First-principles data

r²SCAN gives the (010) facet of alpha-PbO2-type MgF2 (outermost layer 2 F, subsurface Mg, from the bulk band edges) a surface IP of 9.36 eV.

HSE06 gives the (110) surface of CaTi5O11 (Pnma) (ending in O over half a plane of Ti, 3 O, Ti, O, CaO2, Ti, half a plane of Ti, O, 2 O, Ti and O, from the bulk band edges) a surface IP of 7.87 eV.

HSE06 predicts that the (001) facet of Cu3POSe3 (Cm, #8) (outermost layer half a plane of Cu, subsurface 2 Se, from the bulk band edges) has a surface IP of 4.79 eV.

r2SCAN+D4 gives the (0001) facet of PoS2 (R-3m, #166) a surface IP of 6.66 eV.